Calculated properties

Task: estimate the DFT (PBEsol) result for tetragonal Co5Al4Ge (#123) (spins alternating (100) planes).
Answer: volume 11.3 Å³ per atom

Task: estimate the DFT (PBEsol) result for trigonal BaNbP2O8 (#164) (+2.25% shear strain between [0001] and [1-100]) (remark: doubtful: a missing or small moment may come from starting with too little spin, or none).
Answer: density of states within about 0.4 eV of the Fermi level 0.361 states/eV per atom

Q: What does r2SCAN meta-GGA give for perovskite gadolinium scandium oxide?
A: The calculated band gap is 4.62 eV.

Task: estimate the TASK result for a (100) film of Li5CuO4 (about 10 Å thick (on the ordered crystal's own axes)).
Answer: calculated band gap 1.46 eV

Q: What does HSE06 hybrid DFT give for Mg_{Cu} in orthorhombic CuPdSbS3 (#19) (remark: further charges may be stable)?
A: The transition level above valence band (+1/0) is 1.33 eV and the transition level below conduction band (+1/0) is 0.02 eV.

Task: estimate the BEEF-vdW result for tetragonal ZrTi5Zn2In4 (#107).
Answer: density of states within about 0.4 eV of the Fermi level 0.969 states/eV per atom and energy of mixing from Zr3ZnIn2 and Ti3ZnIn2 in the P4/mmm structure 4.812 meV/atom

Q: What does r2SCAN meta-GGA give for monoclinic NbPd4Cu (#12)?
A: The interband ε2 (0.5 eV) is 47, the interband ε2 (0.75 eV) is 36, the interband ε2 (1 eV) is 35, the interband ε2 (1.25 eV) is 34, the interband ε2 (1.5 eV) is 33 and the interband ε2 (2 eV) is 29.

Task: estimate the r²SCAN with HSE06 band edges result for Be_{B} in orthorhombic CsTaB2O6 (#31) (in the growth that favours it most) (remark: further charges may be stable).
Answer: formation energy with Fermi level at valence band top (charge 0) 1.87 eV and formation energy with Fermi level at valence band top (charge -1) 3.29 eV

Q: What does r2SCAN meta-GGA give for monoclinic Zr2Mn2Si2C (#12)?
A: The elastic constant (C46) is -2.1 GPa.

Q: What does r²SCAN + SOC give for electrons in tetragonal SrLa2S2F4 (#139)?
A: The Seebeck coefficient at 300 K (doping 1e+18 per cm³) is -465 μV/K, the Seebeck coefficient at 300 K (doping 1e+19 per cm³) is -271 μV/K and the Seebeck coefficient at 300 K (doping 1e+20 per cm³) is -104 μV/K.

Task: estimate the r2SCAN meta-GGA result for HfCuZnSn (Pmmm).
Answer: interband ε2 (0.5 eV) 18, interband ε2 (0.75 eV) 19, interband ε2 (1 eV) 20, interband ε2 (1.25 eV) 20, interband ε2 (1.5 eV) 18 and interband ε2 (2 eV) 19

Task: estimate the HSE12s result for As substituting for Bi in BiNiF6 (R-3) (1 in 4) (remark: doubtful: it relaxed to a cell whose proportions differ from the given one's by over 8%).
Answer: density of states within about 0.4 eV of the Fermi level 0.059 states/eV per atom, spin polarisation near the Fermi level 99.90 %, net spin moment of the cell 6 μB and largest spin moment on one atom 1.781 μB

Task: estimate the DFT (PBEsol) result for cubic ScCu4Cd (#216).
Answer: density of states within about 0.2 eV of the Fermi level 0.512 states/eV per atom, shear modulus (Hill average) 62.58 GPa, Young's modulus (Hill average) 161.7 GPa, elastic constant C11 196.6 GPa, elastic constant C12 95.98 GPa and elastic constant C44 72.41 GPa

Task: estimate the r2SCAN meta-GGA result for orthorhombic Gd2OSe2 (#62) (at 600 K).
Answer: median free path (heat carriers) 11 nm, median speed (heat carriers) 1.9 km/s and median lifetime (heat carriers) 5.9 ps

Q: What does DFT (PBEsol) give for monoclinic Ni2CuSe6 (#12)?
A: The shortest distance from Cu to its first shell of neighbours is 2.441 Å and the longest distance from Cu to its first shell of neighbours is 2.520 Å.

Task: estimate the r2SCAN meta-GGA result for orthorhombic Sc5ON4 (#71).
Answer: field gradient Vzz (O) 0.52 ×10²¹ V/m², field gradient's asymmetry (O) 0.45, quadrupole coupling size (O) 0.320 MHz and highest NQR line (O) 0.092 MHz